## Li3TaSeS3 (R3m, rhombohedral)
r2SCAN+rVV10 results
electron effective mass in the ab plane: 1.9 m_e
effective electron mass in the c direction: 1.8 m_e